DFT results

In5IrSc6 (No. 71) by DFT-r2SCAN => Fermi-level density of states g(E_F) in the presence of SOC 0.63 per eV per atom